- δ-GaSe, Br_Se center, 2a position with (x, y, z) = (0, 0, 0.36): r2SCAN+rVV10 with HSE06 band edges E(+1/0) - E_VBM 1.19 eV, E_CBM - E(+1/0) 0.67 eV, E(0/-1) - E_VBM 1.25 eV, E_CBM - E(0/-1) 0.61 eV
- Cs2HfMo3O12 [C2/c]: r2SCAN electron DOS mass m_de 4.4 m_0, effective density of states at the conduction band edge at 300 K 2.3e+20 per cm³, energy of the next conduction band above the lowest one 0.01 eV, hole effective mass m_h* 11 m_0, m_h* (DOS) 13 m_0, valence-band effective DOS at 300 K 1.2e+21 per cm³
- Sr5Ru4O15 [P-3c1]: r2SCAN net magnetization 0.00 Bohr magnetons per atom
- Li2BaSnTe4 [I-42m]: LDA mass density 5.21 g/cm^3, energy relative to competing phases 33 meV atom⁻¹
- SrS3 [P-42_1m], Br_S center, Wyckoff position 4e at (0.18, 0.68, 0.47): r2SCAN with HSE06 band edges zero-phonon line (ZPL) for hole capture at q = -1 1.40 eV, E_rel (h⁺ capture at q = -1) 0.58 eV, avg. phonon energy (h⁺ capture at q = -1) 24 meV, lower-bound Huang-Rhys factor for capture of a hole by the defect with charge -1 24.3, classical barrier for nonradiative hole capture in charge state -1 0.30 eV, PL peak position for radiative hole capture by the -1 charge state 0.83 eV
- LaYb3S6 [P2_1/m]: HSE03 density of states within about 0.4 eV of the Fermi energy 0.882 states/eV per atom
- Sr2HoNbO6 [P21/c]: r2SCAN elastic stiffness C44 83.1 GPa, elastic stiffness C55 75.2 GPa, elastic stiffness C66 89.6 GPa, elastic stiffness C15 -1.1 GPa, elastic stiffness C25 6.1 GPa, elastic stiffness C35 -7.4 GPa
- NbV4Ir [F-43m]: r2SCAN volume per atom 14.1 Å3/atom
- Mn2SnS4 [Cmmm]: HSE06 calculated direct gap E_g,dir 2.106 eV, largest atomic spin magnetic moment 4.545 Bohr magnetons
- KSrP [Pnma]: r2SCAN+rVV10 shifted to the HSE06 gap refractive index in the long-wavelength limit 2.32, optical permittivity ε_opt 5.37, n at 589 nm 2.71, Δn (long-wavelength limit) 0.041, birefringence (λ = 589 nm) 0.040, direct absorption edge (α = 1 μm⁻¹) 2.19 eV
- Pd7Ga [Fm-3m]: PBEsol E_form -0.25 eV per atom
- ScMg3Co8 [P3m1]: r2SCAN+SOC magnetocrystalline anisotropy coefficient 0.67 MJ/m³, E_MCA 0.084 meV per magnetic atom, μ₀H_a 1.9 T, magnetic hardness parameter κ 1.03, theoretical (BH)_max 158 kJ/m³, spin part of the magnetisation 0.89 T
- Al7P5Sb2 [R3m]: PBEsol lowest zone-center optical phonon frequency (negative if imaginary) 35.34 cm^-1, direction-averaged lattice contribution to the thermal conductivity at 300 K 23.81 W m-1 K-1, phonon thermal conductivity perpendicular to the c-axis at 300 K 29.74 W m-1 K-1, κ_ph ∥ c at 300 K 11.94 W m-1 K-1, κ_l,avg (300 K, no isotope scattering) 24.02 W m-1 K-1
- Ba2HfTiN4 [P4mm], at 300 kelvin: r2SCAN lattice thermal conductivity κ_L in the a direction 7.7 W m-1 K-1, κ_L along b 7.7 W m-1 K-1, LTC along the c-axis 4.8 W m-1 K-1
- SrCa2Mg2 [P4/mbm]: r2SCAN mean atoms-in-molecules (AIM) charge on Sr 1.02 e, mean atoms-in-molecules (AIM) charge on Ca 1.16 e, mean atoms-in-molecules (AIM) charge on Mg -1.67 e
- ScPd2Au [P4/mmm]: r2SCAN shear modulus μ 64.7 GPa, modulus of elasticity 171 GPa, negative ratio of transverse to axial strain 0.32, mass density 11.6 g/cm^3, bulk modulus (K) 159 GPa, A_U 0.44